| Compound | Symmetry | Method | Longitudinal sound velocity vl (polycrystalline average) [km/s] | Transverse elastic wave velocity vt of the polycrystalline material [km/s] | Debye temperature θD calculated from elastic constants [K] | measured |
|---|---|---|---|---|---|---|
| chalcopyrite ZGP | I-42d, No. 122 | r2SCAN, from the elastic constants | 6.15 | 3.64 | 439 | Debye temperature = 428 K (low-temperature limit, T to 0 K) |